Calculated properties

| formula | symmetry | theory | result | experimental value |
|---|---|---|---|---|
| chalcopyrite copper indium disulfide | - | r2SCAN | hole effective mass in the ab plane 0.98 m_0; effective mass of holes in the c direction 0.98 m_0 | hole mass 1.3 m_e (roquesite, Hall effect) |
| PbPt(PO4)2 | C2/m | r2SCAN | hole effective mass along b 2.0 m_0; hole effective mass along a 3.2 m_0 | - |
| KNa2TlCl4 | P2/m | r²SCAN+rVV10 | m_h at 12° to the (001) plane normal 0.67 m_0; hole effective mass along b 4.4 m_0; hole effective mass at 12° from the a axis 6.2 m_0 | - |
| K2Cr2HAsO10 | P3221 | r2SCAN | hole effective mass in the ab plane 14 m_0 | - |
| C24H16Cu2FeI4N8 | P-1 | r²SCAN+rVV10 | hole mass m_h at 4 degrees from [011] 36 m_0 | - |
| Pm3OSF5 | Pm | r2SCAN | hole effective mass along b 1.7 m_0; m* of holes at 10° from the c-axis 8.2 m_0; hole eff. mass (10° from bc-plane normal) 24 m_0 | - |
| KPbMgCl6 | P-31c | r²SCAN+rVV10 | hole effective mass in the ab plane 16 m_0 | - |
| Tl3MoF6 | R-3m | r²SCAN+U | hole effective mass in the ab plane 25 m_0; effective mass of holes in the c direction 7.1 m_0 | - |
| Ca3SbP | Pnma | r²SCAN+rVV10 | hole effective mass along b 0.44 m_0; hole effective mass along a 0.88 m_0; effective mass of holes in the c direction 1.7 m_0 | - |
| C18H54B2P2Si4 | P-1 | r²SCAN+rVV10 | m* of holes at 16° from the c-axis 15 m_0 | - |
| potassium metasilicate (K2SiO3) | Cmce | r2SCAN | hole effective mass along a 5.8 m_0; hole effective mass along b 38 m_0; effective mass of holes in the c direction 49 m_0 | - |
| H3PO3 | Pna21 | r²SCAN+rVV10 | effective mass of holes in the c direction 7.0 m_0; hole effective mass along a 8.3 m_0; hole effective mass along b 12 m_0 | - |
| C7H9CuNO7P2 | P-1 | r²SCAN+rVV10 | hole effective mass at 17° from the a axis 9.9 m_0; hole effective mass m_h* at 18° from the b* axis 20 m_0 | - |
| Ca4VF10 | C2/m | r²SCAN+U | hole effective mass along b 7.3 m_0; hole effective mass along a 11 m_0 | - |
| hexagonal gadolinium(III) hydride | P-3c1 | r2SCAN | hole effective mass in the ab plane 0.50 m_0; effective mass of holes in the c direction 0.37 m_0 | - |
| ordered OsAs1.5P0.5 | Pm | r2SCAN | hole effective mass at 10° from the a axis 0.80 m_0; hole effective mass along b 1.2 m_0; m_h at 10° to the (001) plane normal 1.9 m_0 | - |
| Sr2MgCl6 | P21/c | r²SCAN+rVV10 | m_h* along [10−1] 1.3 m_0; hole effective mass along b 4.5 m_0; hole eff. mass (20° from bc-plane normal) 5.2 m_0 | - |
| C17H12F12N12 | I-4 | r²SCAN+rVV10 | hole effective mass in the ab plane 31 m_0; effective mass of holes in the c direction 34 m_0 | - |
| Rb3Ho2YSe6 | C2/m | r²SCAN+rVV10 | hole effective mass along a 0.52 m_0; hole effective mass along b 0.52 m_0; effective mass of holes along c* 3.5 m_0 | - |
| Co3MnO8 | R-3m | r²SCAN+U+rVV10 | hole effective mass in the ab plane 3.0 m_0; effective mass of holes in the c direction 1.9 m_0 | - |
| CaFe3Si4O12 | C2 | r²SCAN+U | effective mass of holes in the c direction 12 m_0 | - |
| Ca2GeAs2 | Cmc21 | r2SCAN | hole effective mass along b 0.21 m_0; hole effective mass along a 0.23 m_0; effective mass of holes in the c direction 0.84 m_0 | - |
| CH6BeBr3P | Pc | r²SCAN+rVV10 | hole effective mass along b 7.2 m_0; hole mass m_h at 7 degrees from [10−1] 48 m_0 | - |
| SrV6O11 | Cc | r²SCAN+U | hole effective mass along a 3.9 m_0; hole effective mass along b 18 m_0; effective mass of holes in the c direction 32 m_0 | - |
| K2CaThTe4 | P2/m | r²SCAN+rVV10 | hole effective mass along b 0.56 m_0; hole effective mass at 3° from the a axis 0.97 m_0; m_h at 3° to the (001) plane normal 3.1 m_0 | - |
| KNa2HfCl8 | P2/m | r²SCAN+rVV10 | hole effective mass along a 0.093 m_0 | - |
| C13H8F2O | C2/c | r²SCAN+rVV10 | hole effective mass along b 26 m_0; effective mass of holes in the c direction 26 m_0 | - |
| Th2N2S | P-3m1 | r2SCAN | hole effective mass in the ab plane 0.67 m_0; effective mass of holes in the c direction 38 m_0 | - |
| C10H11Br3N4NiO | P-1 | r²SCAN+rVV10 | hole effective mass m_h* at 13° from the b* axis 5.8 m_0; hole effective mass at 13° from the a axis 8.0 m_0 | - |
| CaMn(SeO4)2 | I-4m2 | r²SCAN+U | hole effective mass in the ab plane 33 m_0; effective mass of holes in the c direction 3.4 m_0 | - |
| Rb2PmPuTe4 | P2/m | r²SCAN+rVV10 | hole effective mass along b 0.32 m_0; hole effective mass at 3° from the a axis 0.78 m_0; m_h at 3° to the (001) plane normal 3.7 m_0 | - |
| ReP3 | Pnma | r2SCAN | hole effective mass along a 0.39 m_0; effective mass of holes in the c direction 0.64 m_0; hole effective mass along b 0.84 m_0 | - |